| Formula | Symmetry | Case | Method | Remark | Result |
|---|---|---|---|---|---|
| Ba$_2$CoIr$_3$O$_{12}$ | C2/m, monoclinic | - | hybrid DFT (HSE06) | - | highest Ir on-site moment magnitude within atom-centered spheres 1.10 μ_B; highest Co on-site moment magnitude within atom-centered spheres 1.04 μ_B; highest O on-site moment magnitude within atom-centered spheres 0.26 μ_B |
| Cd$_5$Se$_3$Te$_2$ | Cm, monoclinic | S$_{Te}$ center (site 1 of 2), 1/6 substitution | DFT (r2SCAN) | - | cell parameter a 7.666 angstrom; unit-cell parameter b 4.426 angstrom; c-axis length 18.23 angstrom; average bond length at the dopant site (4 nearest neighbors) 2.561 angstrom; relative change in mean atomic volume -2.206 % |
| SrIn$_2$P$_2$ | R$\bar{3}$m, rhombohedral | - | PET-OMat-S+D3(BJ) (machine-learned potential) | - | lowest q = 0 optical phonon frequency ν$_{opt}$ (minus sign if imaginary) 52.78 cm⁻¹; average lattice thermal conductivity at 300 K 8.209 W m-1 K-1; phonon thermal conductivity κ$_{ph}$ in the plane normal to c at 300 K 8.639 W m-1 K-1; κ$_L$,c(300 K) 7.347 W m-1 K-1; isotropic average of the lattice thermal conductivity tensor at 300 K in the absence of isotopic disorder 8.237 W m-1 K-1 |
| Rb$_2$PuCl$_6$ | Cmc2$_1$, orthorhombic | - | r²SCAN+U | - | Bader volume averaged over Rb sites 29.9 Å^3; Bader volume averaged over Pu sites 17.8 Å^3; Bader volume averaged over Cl sites 33.8 Å^3 |
| CuMnBr$_6$ | C2/m, monoclinic | - | r²SCAN+U+rVV10 | - | abs(C$_Q$) for Mn 18.0 MHz; highest pure quadrupole resonance frequency of manganese 5.40 MHz |
| Ga$_4$Ti$_3$O$_{12}$ | C2/m, monoclinic | - | DFT (r2SCAN) | - | theoretical bandgap energy 2.89 eV |
| Y2Cu2Zn | Immm | - | DFT (r2SCAN) | - | volume-specific absorption cross-section σ$_{abs}$/V of a small sphere in H₂O (400–700 nm) 31 μm²/μm³; volume-specific absorption cross-section σ$_{abs}$/V of a small sphere in H₂O (700–1350 nm) 4.2 μm²/μm³ |
| CaPbSe$_2$ | I4$_1$/amd, tetragonal | - | hybrid DFT (HSE06) | - | theoretical direct gap E$_g$^dir 1.86 eV; theoretical band gap including spin-orbit coupling 1.21 eV |
| Tc2N | P63/mmc | - | DFT (r2SCAN) | - | abs(C$_Q$) for N 0.579 MHz; highest pure quadrupole resonance frequency of nitrogen 0.434 MHz |
| CsIn2Sn2Br7 | Imm2 | - | hybrid DFT (HSE06) | - | theoretical bandgap energy 1.84 eV |
| Ca$_4$GeP$_4$ | P4$_2$/nmc, tetragonal | Cr$_{Ge}$ center | r²SCAN with HSE06 band edges | further charges may be stable | ZPL energy for electron capture by the +1 charge state 0.43 eV; relaxation energy for electron capture in charge state +1 0.24 eV; mean phonon energy E$_{ph}$ for capture of an electron by the +1 charge state 41 meV; S (Huang–Rhys, lower bound) for e⁻ capture at q = +1 5.8; classical barrier for electron capture by multiphonon emission at a center of charge +1 0.04 eV |
| Ru2AlSn | Fm-3m | - | DFT (r2SCAN) | - | bare intraband plasma frequency ħω_p 5.94 eV; first (lowest) plasmon energy 1.49 eV; extent of the optically clear region above the plasmon energy 0.00 eV; solar absorptance α$_s$ (opaque) 47 %; T$_{lum}$ (film thickness 10 nm) 32 %; interband ε$_2$ averaged over 800–2500 nm 4.3 |
| HfZr2RhAu2Al3 | Amm2 | - | DFT (r2SCAN) | - | interband ε$_2$ averaged over 800–2500 nm 32 |
| Ta$_6$S(100)/polar orthorhombic ZrO$_2$(110) interface | - | - | r²SCAN+rVV10 | this method failed a lab check: work of separation | work of separation 2.21 J/m² |
| Cu$_4$Zr$_2$Se$_3$S$_3$ | Cm, monoclinic | - | DFT (PBEsol) | - | v$_t$ (polycrystal) 2.036 km/s; θ$_D$ from elastic constants 252.9 K |
| Cd$_5$S$_3$Te$_2$ | I$\bar{4}$m2, tetragonal | -2.25% axial strain in the [001] direction | PET-OMAD-S+D3(BJ) (machine-learned potential) | - | mean atomic volume 27.2 Å³/atom |
| La$_2$Ni$_4$CoSi$_3$ | P$\bar{4}$m2, tetragonal | - | SevenNet-l3i5 (machine-learned potential) | - | C$_{44}$ 45.31 GPa; isotropic Poisson ratio (VRH) 0.356; longitudinal acoustic velocity (polycrystalline average) 4.894 km/s; v$_t$ (polycrystal) 2.313 km/s; θ$_D$ from elastic constants 308.0 K |
| VFeP | Pnma, orthorhombic | - | DFT (r2SCAN) | - | pressure derivative of the highest mode frequency 3.6 cm-1/GPa; mode Grüneisen parameter of the highest-frequency phonon 1.74; lowest mode Grüneisen constant from 50 cm-1 upwards 0.1; bulk modulus (K) 222 GPa |
| AgScSeS | R3m, rhombohedral | n-type carriers | r²SCAN+SOC | The undoped crystal's own electrons and holes change the coefficient by 10 μV/K or more up to 10¹⁸ per cm³ at 900 K, and the second set's often at heavier doping and lower temperature too. Those values hang on the gap, and on giving electrons and holes the same relaxation time. r2SCAN usually makes a gap too narrow. HSE06 gives these bands a gap of 1.82 eV | Seebeck coefficient (1e+18 cm⁻³ doping, 300 K) -617 μV/K; Seebeck coefficient (1e+19 cm⁻³ doping, 300 K) -419 μV/K; Seebeck coefficient (1e+20 cm⁻³ doping, 300 K) -225 μV/K; Seebeck coefficient (1e+21 cm⁻³ doping, 300 K) -70 μV/K |
| K3DyF6 | P-31m, no. 162 | - | hybrid DFT (HSE06) | 4f levels left out | theoretical direct gap E$_g$^dir 8.26 eV; theoretical band gap including spin-orbit coupling 8.25 eV |
| Ti3Sn7O20 | Cmmm | - | TASK | - | theoretical min. direct gap minus E$_g$ (TASK mGGA) 0.00 eV |
| Mn$_3$Fe | I4/mmm, tetragonal | - | DFT (r2SCAN) | - | per-atom electron population of the occupied Mn(3d) states 5.6; E$_F$-referenced center of mass of the occupied Mn 3d partial DOS -3.11 eV; per-atom electron population of the occupied Fe(3d) states 6.8; E$_F$-referenced center of mass of the occupied Fe 3d partial DOS -2.33 eV |
| Al$_2$CO | I$\bar{4}$2d, tetragonal | - | DFT (PBEsol) | - | lowest q = 0 optical phonon frequency ν$_{opt}$ (minus sign if imaginary) 264.3 cm⁻¹; mean high-frequency relative permittivity 5.706; average lattice thermal conductivity at 300 K 44.11 W m-1 K-1; phonon thermal conductivity κ$_{ph}$ in the plane normal to c at 300 K 41.55 W m-1 K-1; κ$_L$,c(300 K) 49.24 W m-1 K-1; isotropic average of the lattice thermal conductivity tensor at 300 K in the absence of isotopic disorder 44.18 W m-1 K-1 |
| Cs$_2$Rb$_3$KBr$_6$ | C2/m, monoclinic | - | r²SCAN+rVV10 | - | average electron effective mass 0.39 m0 |